Au5Cu (P-62m), (10-10) surface, 4.2 Å film
functional: r2SCAN+SOC
DOS near EF (about ±0.2 eV): 0.247 states/eV per atom